| Compound | Symmetry | Case | Theory | Remark | Result |
|---|---|---|---|---|---|
| Pr<sub>2</sub>SnS<sub>5</sub> | Pbam | - | DFT (r2SCAN) | - | C<sub>44</sub> 56.6 GPa; C<sub>55</sub> 49.8 GPa; C<sub>66</sub> 18.7 GPa |
| BaY5Bi6 | C2/m | - | r²SCAN+rVV10 | - | (ρλ)_max (worst transport axis) 46.6 ×10⁻¹⁶ Ω m² |
| KNb<sub>12</sub>C<sub>8</sub>Se<sub>8</sub> | P3m1 | - | DFT (r2SCAN) | - | formation enthalpy -0.8 eV atom⁻¹ |
| Sr3Sc2O5Br2 | I4/mmm | - | r²SCAN+rVV10 | - | G-modulus 43.2 GPa; Young's modulus (Y) 106 GPa; Poisson's ratio 0.23; theoretical density 4.71 g/cm3; modulus of hydrostatic compression 53.1 GPa; universal anisotropy index (5G_V/G<sub>R</sub> + K<sub>V</sub>/K<sub>R</sub> − 6) 1.4 |
| Sc<sub>3</sub>InS<sub>6</sub> | R3 | self-trapped hole (STH) | DFT (r2SCAN) | no self-trapped carrier was found | self-trapping energy 0.00 eV |
| LaCuO<sub>3</sub> | Pm-3m | - | DFT (r2SCAN) | has imaginary modes | frequency of the most unstable phonon mode -163 cm-1 |
| Ti<sub>2</sub>PtSi<sub>2</sub> | P4/mbm | neutral titanium vacancy defect (v<sub>Ti</sub>), 30-atom supercell | OFR2 | - | average DOS within approximately ±0.4 eV of the Fermi level 0.565 states/eV per atom |
| YRh<sub>2</sub>PdB | P4/mmm | - | DFT (r2SCAN) | - | ε′(633 nm) 12; absorptive part ε<sub>2</sub> of the complex permittivity for 633 nm light 33 |
| EuCdB<sub>5</sub>O<sub>10</sub> | P2<sub>1</sub>/c | - | r²SCAN shifted to the HSE06 gap | - | RI (long-wavelength limit) 1.79; ion-clamped dielectric constant 3.21; optical constant n at 589 nm 1.87; Δn (long-wavelength limit) 0.028; birefringence Δn at 589 nm 0.063; V-number 6.5 |
| Fr<sub>2</sub>GdF<sub>6</sub> | P-62m | - | DFT (r2SCAN) | - | lightness (L*) 21; colour parameter a* -1; color parameter b* -6; CIELAB chroma C* 6 |
| RbHg<sub>2</sub> | Imma | - | DFT (r2SCAN) | - | Hg 5d contribution to N(E<sub>F</sub>) in states per eV per Hg atom 0.005 |
| Ni<sub>2</sub>AgZn<sub>3</sub> | P4/mmm | - | DFT (r2SCAN) | - | lightness (L*) 79; colour parameter a* 6; color parameter b* 15; CIELAB chroma C* 16 |
| MnIr(110) [P4/mmm]/ZnSe(110) [F-43m] | - | - | r²SCAN+rVV10 | - | shortest distance across the interface 2.49 Å; interfacial dipole 0.42 eV |
| monoclinic HfO2 | P21/c | Sn on Hf's site next to Sr on Hf's site | DFT (r2SCAN) | - | binding energy E<sub>b</sub> (Sn<sub>Hf</sub><sup>0</sup> + Sr<sub>Hf</sub><sup>2-</sup> ⇌ (Sn<sub>Hf</sub>–Sr<sub>Hf</sub>)<sup>2-</sup>, energy released on pairing) 0.17 eV |
| C<sub>4</sub>H<sub>14</sub>Al<sub>2</sub>N<sub>2</sub>O<sub>10</sub>P<sub>2</sub> | P2<sub>1</sub>/c | - | r²SCAN+rVV10 | - | electron band mass 0.74 m₀ |
| Si<sub>2</sub>Te<sub>2</sub>I | P-1 | - | hybrid DFT (HSE06) | - | computed single-layer band gap 2.09 eV |